DFT results

barium zinc antimonide BaZn$_2$Sb$_2$ (space group Pnma), negative charge carriers (e⁻) by HSE06 + spin-orbit coupling => Seebeck coefficient at 900 K and a carrier concentration of 1e+18 cm⁻³ -61 μV/K, Seebeck coefficient at 900 K and a carrier concentration of 1e+19 cm⁻³ -86 μV/K, Seebeck coefficient at 900 K and a carrier concentration of 1e+20 cm⁻³ -139 μV/K
ordered Hf$_{0.5}$Ti$_{0.5}$S$_3$ (space group Pm), negative charge carriers (e⁻) by r2SCAN + spin-orbit coupling (remark: The undoped crystal's own electrons and holes change the coefficient by 10 μV/K or more up to 10¹⁹ per cm³ at 900 K, and the second set's often at heavier doping and lower temperature too. Those values hang on the gap, and on giving electrons and holes the same relaxation time. r2SCAN usually makes a gap too narrow. HSE06 gives these bands a gap of 1.46 eV) => Seebeck coefficient at 900 K and a carrier concentration of 1e+18 cm⁻³ -145 μV/K, Seebeck coefficient at 900 K and a carrier concentration of 1e+19 cm⁻³ -454 μV/K, Seebeck coefficient at 900 K and a carrier concentration of 1e+20 cm⁻³ -288 μV/K, Seebeck coefficient at 900 K and a carrier concentration of 1e+21 cm⁻³ -106 μV/K
calcium zinc arsenide CaZn$_2$As$_2$ (space group P$\bar{3}$m1), holes by HSE06 + spin-orbit coupling => Seebeck coefficient at 900 K and a carrier concentration of 1e+18 cm⁻³ 561 μV/K, Seebeck coefficient at 900 K and a carrier concentration of 1e+19 cm⁻³ 370 μV/K, Seebeck coefficient at 900 K and a carrier concentration of 1e+20 cm⁻³ 193 μV/K, Seebeck coefficient at 900 K and a carrier concentration of 1e+21 cm⁻³ 80 μV/K
cinnabar-type mercury telluride, holes by r2SCAN + spin-orbit coupling (remark: The undoped crystal's own electrons and holes change the coefficient by 10 μV/K or more up to 10¹⁸ per cm³ at 600 K and up to 10¹⁹ at 900 K, and the second set's often at heavier doping and lower temperature too. Those values, of which some even have their sign reversed, hang on the gap, and on giving electrons and holes the same relaxation time. r2SCAN usually makes a gap too narrow. HSE06 gives these bands a gap of 0.89 eV) => Seebeck coefficient at 900 K and a carrier concentration of 1e+18 cm⁻³ -197 μV/K, Seebeck coefficient at 900 K and a carrier concentration of 1e+19 cm⁻³ 348 μV/K, Seebeck coefficient at 900 K and a carrier concentration of 1e+20 cm⁻³ 290 μV/K, Seebeck coefficient at 900 K and a carrier concentration of 1e+21 cm⁻³ 122 μV/K